DFT results

| formula | symmetry | theory | result |
|---|---|---|---|
| Ta6Mn5Fe | #71 | r2SCAN meta-GGA | number of electrons in occupied 5d states per Ta atom 4.0; EF-referenced center of mass of the occupied Ta 5d partial DOS -2.93 eV; number of electrons in occupied 3d states per Mn atom 6.0; EF-referenced center of mass of the occupied Mn 3d partial DOS -2.00 eV; number of electrons in occupied 3d states per Fe atom 6.9; EF-referenced center of mass of the occupied Fe 3d partial DOS -2.26 eV |
| CsMnIn2Cl5 | #140 | r²SCAN+U+rVV10 | number of electrons in occupied 5p states per In atom 0.8; number of electrons in occupied 3p states per Cl atom 5.6; VBM-referenced center of mass of the occupied Cl 3p partial DOS -2.86 eV |
| La2Zn3Ge | #25 | r2SCAN meta-GGA | number of electrons in occupied 5d states per La atom 2.5; EF-referenced center of mass of the occupied La 5d partial DOS -1.85 eV; number of electrons in occupied 4f states per La atom 0.1; EF-referenced center of mass of the occupied La 4f partial DOS -1.45 eV; number of electrons in occupied 3d states per Zn atom 9.9; EF-referenced center of mass of the occupied Zn 3d partial DOS -7.34 eV |
| Cu2ZnInS4 | #121 | r2SCAN meta-GGA | number of electrons in occupied 5p states per In atom 1.6; number of electrons in occupied 3p states per S atom 4.9; EF-referenced center of mass of the occupied S 3p partial DOS -3.41 eV |
| V5Ru6Ge | P2/m | r2SCAN meta-GGA | number of electrons in occupied 4p states per Ge atom 2.9; EF-referenced center of mass of the occupied Ge 4p partial DOS -4.82 eV |
| Sc2InSe | #160 | r2SCAN meta-GGA | number of electrons in occupied 3d states per Sc atom 1.9; EF-referenced center of mass of the occupied Sc 3d partial DOS -2.11 eV; number of electrons in occupied 5s states per In atom 1.3; EF-referenced center of mass of the occupied In 5s partial DOS -5.19 eV; number of electrons in occupied 5p states per In atom 2.4; EF-referenced center of mass of the occupied In 5p partial DOS -1.86 eV |
| Cu2PtSn | #59 | r2SCAN meta-GGA | number of electrons in occupied 3d states per Cu atom 9.8; EF-referenced center of mass of the occupied Cu 3d partial DOS -3.05 eV; number of electrons in occupied 5d states per Pt atom 9.2; EF-referenced center of mass of the occupied Pt 5d partial DOS -3.63 eV; number of electrons in occupied 5s states per Sn atom 1.5; EF-referenced center of mass of the occupied Sn 5s partial DOS -8.36 eV |
| BrF3 | #36 | r²SCAN+rVV10 | number of electrons in occupied 4p states per Br atom 3.3; VBM-referenced center of mass of the occupied Br 4p partial DOS -4.36 eV; number of electrons in occupied 2p states per F atom 5.4; VBM-referenced center of mass of the occupied F 2p partial DOS -3.91 eV |
| C13H12N4O2 | #2 | r²SCAN+rVV10 | number of electrons in occupied 2p states per C atom 2.6; VBM-referenced center of mass of the occupied C 2p partial DOS -5.79 eV; number of electrons in occupied 1s states per H atom 0.6; VBM-referenced center of mass of the occupied H 1s partial DOS -6.59 eV; number of electrons in occupied 2p states per O atom 4.5; VBM-referenced center of mass of the occupied O 2p partial DOS -4.44 eV |
| ScHfZnGa | #216 | r2SCAN meta-GGA | number of electrons in occupied 3d states per Sc atom 2.0; EF-referenced center of mass of the occupied Sc 3d partial DOS -1.84 eV; number of electrons in occupied 5d states per Hf atom 3.4; EF-referenced center of mass of the occupied Hf 5d partial DOS -2.15 eV; number of electrons in occupied 3d states per Zn atom 9.9; EF-referenced center of mass of the occupied Zn 3d partial DOS -7.60 eV |
| Cs3NaAg2As2 | #6 | r²SCAN+rVV10 | number of electrons in occupied 4p states per As atom 4.5; VBM-referenced center of mass of the occupied As 4p partial DOS -0.99 eV |
| Sc3Hf3FeTe2 | Amm2 | r2SCAN meta-GGA | number of electrons in occupied 5s states per Te atom 1.6; EF-referenced center of mass of the occupied Te 5s partial DOS -12.95 eV; number of electrons in occupied 5p states per Te atom 4.4; EF-referenced center of mass of the occupied Te 5p partial DOS -4.77 eV |